Calculated properties

When KIF4 (space group #127) is calculated with PBE0, the total magnetic moment is 0.00 μB/formula unit.
When K2OsCl3Br3 (space group #42) is calculated with r2SCAN (remark: another spin order may be lower), the total magnetic moment is 2.00 μB/formula unit.